compound & space group & theory & shear modulus [GPa] & Young's modulus [GPa] & Poisson ratio & density [g/cm³] & hydrostatic bulk modulus [GPa] & universal anisotropy index \\
\hline
BaCaCu2Zn2 & P-3m1, no. 164 & r²SCAN & 9.3 & 26.1 & 0.40 & 5.21 & 39.2 & 1.2 \\